Simulation summary

r2SCAN+U predicts that orthoferrite TbFeO3 (remark: 4f moments left out) has a net magnetisation of 0.00 μB per formula unit.

r2SCAN meta-GGA gives cubic BaSrMgNbO6 (F-43m) a total magnetic moment per formula unit of 1.0 μB.

r2SCAN meta-GGA gives triclinic CoZr7O16 (P1) a magnetic moment of 0.00 μB/formula unit.

r2SCANh predicts that monoclinic Cs12Li5AuTa6O24 (Cm) has a total magnetic moment per formula unit of 0.00 μB.

DFT (PBEsol) predicts that orthorhombic Mn2FeGe3 (Cmmm) has a net magnetisation of 5.11 μB per formula unit.

r2SCAN meta-GGA gives orthorhombic Y5Al2Te2 (Cmce) a net moment of 2.95 μB/formula unit.

r2SCAN+U predicts that LiTl2CeBr6 (P21/c) has a total magnetic moment per formula unit of 1.0 μB.

DFT-LDA gives tetragonal Sc3Mn2Zn (P4/mmm) (remark: another spin order may be lower) a magnetic moment of 3.09 μB per formula unit.